Computed values

Crystal	Symmetry	Case	Method	Remark	Result	expt.
AmS2I2	P-1, #2	-	r2SCAN+rVV10 shifted to the HSE06 gap	-	refractive index at long wavelengths 3.18; electronic permittivity 10.1; refractive index at 589 nm 1.76; birefringence at long wavelengths 0.759; birefringence at 589 nm 0.772; onset of direct absorption at 1 per μm 0.79 eV	-
ZnGeAsP	R3m, #160	-	r2SCAN meta-GGA	-	field gradient Vzz (P) 9.03 ×10²¹ V/m²; field gradient's asymmetry (P) 0.00	-
Ho2Al3Si2(0 0 1)	C2/m, #12	terminated by Si over Ho	r2SCAN meta-GGA	-	tensile surface stress averaged over directions 2.3 N/m	-
CaFeO3	Pnma, #62	double counting: following, bands: pbesol, kelvin: 600	PBEsol+DMFT at 600 K, paramagnetic	-	paramagnet's gap by DMFT 0.0 eV; paramagnet's largest lasting local moment along one axis by DMFT 3.71 μB; largest instantaneous local moment along one axis by DMFT 3.88 μB	-
MgSiO3	Ibam, #72	+1.12% shear strain between [001] and [010]	HSE06 hybrid DFT	-	lowest optical phonon at the zone centre (negative if imaginary) 29.39 cm⁻¹	-
K2DyPuO6	Fm-3m	-	HSE06 hybrid DFT	4f levels left out	calculated band gap 3.17 eV	-
PtGe2	Fm-3m	-	optB86b-vdW	-	lowest optical phonon at the zone centre (negative if imaginary) 158.5 cm⁻¹	-
YZn	Cmcm, #63	-	HSE06 hybrid DFT	-	calculated band gap 0.00 eV	YZn (Pm-3m): band gap = 0 eV (a metal, no gap)